Calculated properties

[CHGNet 0.3.0 (machine-learned potential)] Eu2STe (P4/mmm): unit cell volume = 123.6 Å³, number of atoms in the cell = 4
[PBEsol] yttrium indium nitride (Y2In3N5) (R-3m): unit cell volume (hexagonal axes) = 396.8 Å³, number of atoms in the cell = 30
[r2SCAN] Tl2SeS (Fmmm): unit cell volume (32 atoms) = 900.8 Å³
[r2SCAN] Li-Y-Co compound LiY12Co6 (Im-3): unit cell volume = 936.3 Å³, number of formula units Z = 2
[MACE-MPA-0 (machine-learned potential)] InGa4PSb4 (I-4): unit cell volume (20 atoms) = 573.9 Å³
[r2SCAN] Rb2LiYF6 (Fm-3m): unit cell volume (Z = 4) = 620.0 Å³
[LDA] Ge3Si (C2/m): unit cell volume = 343.6 Å³, number of atoms in the cell = 16
[r2SCAN] Be4BN2 (P-3m1): unit cell volume (14 atoms) = 97.02 Å³
[PBEsol] Nb-Ru compound NbRu2 (Fd-3m): unit cell volume (24 atoms) = 363.7 Å³
[r2SCAN] Co-Ni-Cu compound CoNiCu (I4mm): unit cell volume (Z = 2) = 65.54 Å³
[HSE06] magnesium lutetium oxide (MgLu2O4) (Cmce): unit cell volume (Z = 4) = 333.1 Å³
[r2SCAN] Na2ZnSiS4 (I-4): unit cell volume = 351.5 Å³, number of formula units Z = 2, volume per atom = 21.97 Å³
[PBEsol] Hf3TiCN3 (Pm-3m): unit cell volume (Z = 1) = 89.56 Å³, volume per atom = 11.20 Å³
[PBEsol] cadmium mercury zinc selenide (Cd2HgZnSe4) (P3m1): unit cell volume = 214.4 Å³, number of atoms in the cell = 8
[r2SCAN] Ag2ZnSiS4 (Pc): unit cell volume (Z = 2) = 333.3 Å³
[PET-OMat-S (machine-learned potential)] Ta-Fe-Ni compound TaFeNi2 (Amm2): unit cell volume = 196.5 Å³, number of atoms in the cell = 16, volume per atom = 12.28 Å³
[r²SCANh] Mg8Cd4Zn4OS15 (Cm): unit cell volume = 1384 Å³, number of atoms in the cell = 64
[PBE] BaSrSb4O12 (P2/m): unit cell volume = 284.0 Å³, number of formula units Z = 1
[r2SCAN] ReNF (P21/c): unit cell volume (Z = 4) = 135.7 Å³
[r²SCAN+rVV10] MoSeTe (P63mc): unit cell volume (Z = 2) = 138.3 Å³
[r2SCAN] Be2Cd3SeS4 (Cm): unit cell volume = 419.3 Å³, number of formula units Z = 2
[EAM (force field)] Ta-Pd compound Ta2Pd (I4/mcm): unit cell volume (12 atoms) = 215.7 Å³
[r2SCAN] zirconium platinum gallium antimonide (Zr2Pt2GaSb) (I-42d): unit cell volume (24 atoms) = 497.6 Å³, volume per atom = 20.73 Å³
[r2SCAN] CaHfO3 (R3c): unit cell volume (hexagonal axes) = 390.3 Å³, number of atoms in the cell = 30